First-principles data

IrBe5 (space group F-43m); DFT-r2SCAN; unit-cell volume (Z = 4): 208.8 Å³